First-principles data

Sr2CaSe3 [Immm, No. 71]; r2SCAN and r2SCAN+rVV10; static permittivity 10.8
BiAlS3 [Ama2]; r2SCAN+rVV10; energy above hull 50 meV/atom; cohesive energy 3.91 eV/atom; density 4.30 g/cm³; formation energy with spin-orbit coupling -0.738 eV/atom